{"compound": "LaRu2AlInB", "space_group": "P4mm", "method": "DFT (PBEsol)", "conventional cell volume (Z = 1) [Å³]": 103.8, "volume per atom [Å³]": 17.30}
{"compound": "AlLiCa", "space_group": "P-62m", "method": "PET-OMat-S (machine-learned potential)", "remark": "doubtful: it relaxed to a cell whose proportions differ from the given one's by over 8%", "cell volume (Z = 3) [Å³]": 225.6, "volume per atom [Å³]": 25.06}